Simulation summary

tetragonal W2CoGe (P4/nmm, no. 129) by r2SCAN → cell volume (Z = 2) 116.9 Å³, volume per atom 14.61 Å³
monoclinic Ta5Au (C2/m, no. 12) by PBEsol → cell volume 210.2 Å³, number of atoms in the cell 12